Computed values

| compound | space group | case | functional | result |
|---|---|---|---|---|
| Se₂S | No. 5 | at 300 K | r2SCAN+rVV10 | κ_lat (a axis) 0.93 W/(m K); lattice contribution to the b-axis thermal conductivity 0.74 W/(m K); c-axis phonon thermal conductivity kph 3.9 W/(m K) |
| BaYCuS₃ | No. 63 | +2.25% shear strain between [001] and [010] | DFT (PBEsol) | computed direct band gap 1.259 eV |